First-principles data

compound & symmetry & theory & result \\
\hline
LaB2C2 & P4/mbm & DFT (r2SCAN) & CV at 50 K 10.5 J/(mol K); CV at 100 K 25.5 J/(mol K); CV at 200 K 51.5 J/(mol K); CV at 298 K 71.5 J/(mol K); CV at 600 K 103.5 J/(mol K); CV at 1000 K 116.0 J/(mol K) \\
Ba3Pd2In9 intermetallic & Immm & DFT (r2SCAN) & distance to the convex hull 66 meV/atom; cohesive energy Ec 3.12 eV/atom; DOS at the Fermi level 0.42 per eV per atom; unenhanced Sommerfeld coefficient γ 13.9 mJ/(mol K²); density 7.13 g/cm³ \\
La5Ga3 intermetallic & P4/ncc & DFT (r2SCAN) & distance to the convex hull 0.0 meV/atom; cohesive energy Ec 4.08 eV/atom; DOS at the Fermi level 0.77 per eV per atom; unenhanced Sommerfeld coefficient γ 14.48 mJ/(mol K²); density 6.24 g/cm³ \\
KPtS2O9 & P-1 & DFT (r2SCAN) & distance to the convex hull 20 meV/atom; cohesive energy Ec 4.19 eV/atom; DOS at the Fermi level 0.22 per eV per atom; unenhanced Sommerfeld coefficient γ 6.8 mJ/(mol K²); density 4.19 g/cm³; formation energy with SOC -1.270 eV/atom \\